Calculated properties

With r²SCAN, we obtain for a Ti3Ir contact to diamond (100) an interfacial energy γ of 2.77 J/m².

With r²SCAN, we obtain for MgAg on InGaAs2(001) an interfacial energy γ of 0.35 J/m².

Calculations on a PdZn contact to α-Ga2O3 (0001) with r²SCAN yield an interfacial energy γ of 1.55 J/m².

Calculations on a Mg2Y contact to Ge (111) with r²SCAN yield an interfacial energy γ of -0.68 J/m².

With r²SCAN, we obtain for a PtGe2 contact to AlN (000-1) an interfacial energy γ of 1.61 J/m².

With r²SCAN, we obtain for a VRh3 contact to AlGaAs2 (110) an interfacial energy γ of 0.31 J/m².

Calculations on a ZrIr3 contact to AlN (0001) with r²SCAN yield an interfacial energy γ of 2.14 J/m².

With r²SCAN, we obtain for a Tl contact to BAs (110) an interfacial energy γ of 1.10 J/m².

Calculations on Au on AlGaAs2(001) with r²SCAN yield an interfacial energy γ of 0.478 J/m².

With r²SCAN, we obtain for TaMoN on O-terminated diamond(111) an interfacial energy γ of -6.99 J/m².

With r²SCAN, we obtain for a NbB2 contact to BeTe (001) an interfacial energy γ of 1.39 J/m².

Calculations on a CoSn2 contact to AlGaN2 (0001) with r²SCAN yield an interfacial energy γ of 1.29 J/m².

Calculations on Lu3Si5 on AlN(000-1) with r²SCAN yield an interfacial energy γ of 1.36 J/m².

Calculations on Ir2Si on Si(001), with segregated Ga with r²SCAN yield an interfacial energy γ of -0.01 J/m².

With r²SCAN, we obtain for a NbSn2 contact to CdSe (0001) an interfacial energy γ of 0.36 J/m².

Calculations on a ScPt contact to 4H-SiC (0001) with r²SCAN yield an interfacial energy γ of 1.68 J/m².

Calculations on a Mg2La contact to N-terminated diamond (110) with r²SCAN yield an interfacial energy γ of 4.26 J/m².

With r²SCAN, we obtain for a Zr3Si2 contact to AlGaAs2 (110) an interfacial energy γ of 0.75 J/m².

Calculations on a Zr contact to GaSb (110) with r²SCAN yield an interfacial energy γ of -0.801 J/m².

With r²SCAN, we obtain for a Ta2Co contact to β-Ga2O3 (-201) an interfacial energy γ of -1.73 J/m².

Calculations on NiGa on SiGe(001) with r²SCAN yield an interfacial energy γ of 0.71 J/m².

With r²SCAN, we obtain for a Gd3Si5 contact to Si (111), with interfacial Ga an interfacial energy γ of 0.27 J/m².

With r²SCAN, we obtain for a CoAl contact to 6H-SiC (000-1) an interfacial energy γ of 1.74 J/m².

Calculations on a Ti5Ge3 contact to β-Ga2O3 (001) with r²SCAN yield an interfacial energy γ of -1.58 J/m².

With r²SCAN, we obtain for PdCoO2 on α-Ga2O3(0001) an interfacial energy γ of 0.08 J/m².

Calculations on a PdTe2 contact to BAs (110) with r²SCAN yield an interfacial energy γ of 1.14 J/m².

With r²SCAN, we obtain for a Ho contact to ZnS (001) an interfacial energy γ of -3.42 J/m².

With r²SCAN, we obtain for Ni2Si on Si(111), with segregated Mo an interfacial energy γ of 0.49 J/m².

Calculations on a Sc5Sn3 contact to AlGaN2 (000-1) with r²SCAN yield an interfacial energy γ of -0.38 J/m².

With r²SCAN, we obtain for a CuGa2 contact to Ga2AsSb (110) an interfacial energy γ of 0.61 J/m².

Calculations on an IrGa contact to GaN (0001) with r²SCAN yield an interfacial energy γ of 1.39 J/m².

With r²SCAN, we obtain for TiS on Ge(001) an interfacial energy γ of 1.00 J/m².